Calculated properties

| Formula | Space group | Functional | Conventional cell volume [Å³] | Number of atoms in the cell |
|---|---|---|---|---|
| Cs3SeO4H | P-43m | AM05 | 232.9 | 9 |